{"formula": "SrAlTcO5", "sg": "C2/c", "xc": "r2SCAN", "formation energy from the elements [eV/atom]": -2.58}
{"formula": "orthorhombic Ta5WCo6", "sg": "Immm, #71", "xc": "r2SCAN+rVV10", "remark": "doubtful: a missing or small moment may come from starting with too little spin, or none", "formation energy from the elements [eV/atom]": -0.03}
{"formula": "C7H8N2O3S", "sg": "P-1", "xc": "r2SCAN+rVV10", "formation energy from the elements [eV/atom]": -0.34}
{"formula": "orthorhombic BaGdCuTe3", "sg": "Cmcm, #63", "xc": "r2SCAN+rVV10", "formation energy from the elements [eV/atom]": -1.47}